Computed values

crystal	space group	functional	result
CsRb3F8	Immm	r2SCAN meta-GGA	unit-cell volume 464.0 Å³; number of atoms in the cell 24
scandium aluminum nitride (Sc2AlN3)	Immm, #71	DFT (PBEsol)	unit-cell volume (12 atoms) 123.9 Å³
intermetallic TaNbNi4Al6	I4/mmm, #139	optPBE-vdW	unit-cell volume 328.8 Å³; number of formula units Z 2
titanium tantalum platinum nitride (Ti2TaPtN)	P4/mmm, #123	r2SCAN meta-GGA	unit-cell volume (Z = 1) 69.95 Å³